Simulation summary

BaCoN [Pnma] by r2SCAN -> unit-cell volume 249.2 Å³, number of atoms in the cell 12
In3Ga2AlN3As3 [Cm] by PET-OMAD-S (machine-learned potential) -> unit-cell volume (Z = 2) 447.1 Å³
Zr6Ti4CuAg [I4/mmm] by SCAN+rVV10 -> volume of the unit cell 468.6 Å³, number of atoms in the cell 24
Ca2TiPb3O10 [P-1] by PBEsol -> volume of the unit cell (16 atoms) 218.3 Å³, volume per atom 13.65 Å³
MgTe [P4/nmm] by r²SCAN+rVV10 -> cell volume V 125.7 Å³, number of atoms in the cell 4
Li4BaZn4 [P-3m1] by PBEsol -> volume of the unit cell 177.1 Å³, number of formula units Z 1
MnTe [P6_3/mmc] by PBEsol (remark: not the ground state; doubtful) -> cell volume V 83.38 Å³, number of formula units Z 2
TaNb2O6 [P42/mnm] by r2SCAN -> volume of the conventional unit cell (18 atoms) 213.8 Å³
ScNi2Cu2 [I4/mmm] by r2SCAN -> volume of the unit cell 127.8 Å³, number of atoms in the cell 10
GaRh3O6 [Pc] by r2SCAN -> cell volume V (Z = 2) 207.4 Å³
Zr7Ta8GaC16 [P-1] by r2SCAN -> unit cell volume 380.2 Å³, number of atoms in the cell 32
ordered SrSe0.25Te0.75 [Cmmm] by r2SCAN -> unit cell volume (16 atoms) 576.6 Å³
ZrCoCu [Cmcm] by r2SCAN -> unit cell volume (12 atoms) 173.5 Å³
La5Cu2Au3Al15 [I4mm] by r2SCAN -> unit cell volume 1018 Å³, number of formula units Z 2, volume per atom 20.35 Å³
delta-GaSe by PBE+D4 -> unit cell volume (Z = 8) 386.2 Å³, volume per atom 24.14 Å³
Sc2Se2Te [Immm] by HSE06 -> volume of the conventional unit cell (Z = 2) 269.8 Å³
Ca3MgCuAg [I4/mmm] by r²SCAN+SOC -> cell volume 627.8 Å³, number of formula units Z 4, volume per atom 26.16 Å³
Ti2VO5 [Cmcm] by r²SCAN+U -> cell volume (Z = 8) 742.4 Å³, volume per atom 11.60 Å³
RbHgAlF6 [P312] by r2SCAN -> unit-cell volume 158.0 Å³, number of formula units Z 1
InTiAs2 [P3m1] by PBE -> unit cell volume (Z = 1) 108.7 Å³, volume per atom 27.18 Å³
TiS2 [P6_3mc] by optB88-vdW -> volume of the unit cell 117.6 Å³, number of formula units Z 2
post-perovskite MgGeO3 [Cmcm] by PBEsol -> volume of the conventional unit cell (20 atoms) 183.3 Å³, volume per atom 9.164 Å³
Hf4ZrC5 [I4/m] by r2SCAN -> cell volume V 252.2 Å³, number of formula units Z 2
Ti4IrAg [P4/mmm] by MACE-MPA-0 (machine-learned potential) -> conventional cell volume (Z = 1) 98.23 Å³
Ca4Mg [I4/m] by r2SCAN -> volume of the conventional unit cell (10 atoms) 386.7 Å³
ZrIrSn [P-62c] by PBE -> volume of the unit cell (18 atoms) 350.3 Å³
scheelite-type BaWO4 by PBE -> unit cell volume (24 atoms) 419.1 Å³
Mn [Fm-3m] by MEAM (force field) -> unit cell volume 50.07 Å³, number of atoms in the cell 4
Ba2SrFeSe6 [I4/m] by r2SCAN -> unit cell volume 588.2 Å³, number of atoms in the cell 20, volume per atom 29.41 Å³
Cs6Ho21S34Cl [C2/m] by r²SCAN+rVV10 -> unit cell volume 3334 Å³, number of atoms in the cell 124
TaW4Ge3Si7 [Cm] by PET-OMat-S (machine-learned potential) -> unit cell volume 431.3 Å³, number of formula units Z 2, volume per atom 14.38 Å³
ordered ScTa0.5Nb0.5O4 [Cm] by MACE-MPA-0 (machine-learned potential) -> cell volume (24 atoms) 315.0 Å³